Computed values

CaSc₂TiO₆ (space group #146), Li_Ca defect, at the defect's most favorable μ limit | r²SCAN with HSE06 band edges | midgap formation energy -0.37 eV
CsW(PO₄)₂ (space group #12) | DFT (r2SCAN) | ρ_calc 4.32 g/cm³ | signed distance to the hull of all other phases (positive above) 17 meV per atom | cohesive energy 5.53 eV per atom